Calculated properties

orthorhombic Hf$_{2}$Fe$_{3}$Ga$_{4}$ intermetallic in Fmmm; r²SCAN; plasma frequency 3.79 eV; rms Fermi velocity 4.96 ×10⁵ m/s; resistivity times mean free path 18.2 ×10⁻¹⁶ Ω m²; lowest plasma frequency 3.04 eV; highest plasma frequency 4.15 eV; resistivity times mean free path along best axis 15.5 ×10⁻¹⁶ Ω m²
tetragonal Sc$_{2}$FePt intermetallic in P4/mmm; r²SCAN; plasma frequency 5.53 eV; rms Fermi velocity 4.66 ×10⁵ m/s; resistivity times mean free path 9.11 ×10⁻¹⁶ Ω m²; lowest plasma frequency 4.93 eV; highest plasma frequency 5.81 eV; resistivity times mean free path along best axis 7.94 ×10⁻¹⁶ Ω m²
orthorhombic BaLaZn$_{4}$ intermetallic in Imm2; r²SCAN; plasma frequency 3.19 eV; rms Fermi velocity 3.66 ×10⁵ m/s; resistivity times mean free path 20.2 ×10⁻¹⁶ Ω m²; lowest plasma frequency 2.80 eV; highest plasma frequency 3.64 eV; resistivity times mean free path along best axis 16.5 ×10⁻¹⁶ Ω m²
tetragonal calcium nickel zinc arsenide Ca$_{2}$Ni$_{7}$ZnAs$_{3}$ in I$\bar{4}$m2; r²SCAN; plasma frequency 2.90 eV; rms Fermi velocity 2.92 ×10⁵ m/s; resistivity times mean free path 18.7 ×10⁻¹⁶ Ω m²; lowest plasma frequency 1.00 eV; highest plasma frequency 3.49 eV; resistivity times mean free path along best axis 13.0 ×10⁻¹⁶ Ω m²
orthorhombic BaAg$_{3}$In$_{3}$ intermetallic in Pmmn; r²SCAN; plasma frequency 4.25 eV; rms Fermi velocity 6.88 ×10⁵ m/s; resistivity times mean free path 19.9 ×10⁻¹⁶ Ω m²; lowest plasma frequency 3.47 eV; highest plasma frequency 4.99 eV; resistivity times mean free path along best axis 14.1 ×10⁻¹⁶ Ω m²
orthorhombic Y$_{3}$Tl$_{5}$ intermetallic in Cmcm; r²SCAN; plasma frequency 3.20 eV; rms Fermi velocity 4.72 ×10⁵ m/s; resistivity times mean free path 24.1 ×10⁻¹⁶ Ω m²; lowest plasma frequency 3.04 eV; highest plasma frequency 3.32 eV; resistivity times mean free path along best axis 23.0 ×10⁻¹⁶ Ω m²
tetragonal Hf$_{4}$ZrZn$_{5}$ intermetallic in P4/mmm; r²SCAN; plasma frequency 2.41 eV; rms Fermi velocity 4.34 ×10⁵ m/s; resistivity times mean free path 38.4 ×10⁻¹⁶ Ω m²; lowest plasma frequency 2.28 eV; highest plasma frequency 2.46 eV; resistivity times mean free path along best axis 37.3 ×10⁻¹⁶ Ω m²
CaPt2Zn2 in I4/mmm; r²SCAN; plasma frequency 4.66 eV; rms Fermi velocity 7.22 ×10⁵ m/s; resistivity times mean free path 17.6 ×10⁻¹⁶ Ω m²; lowest plasma frequency 2.58 eV; highest plasma frequency 5.41 eV; resistivity times mean free path along best axis 13.5 ×10⁻¹⁶ Ω m²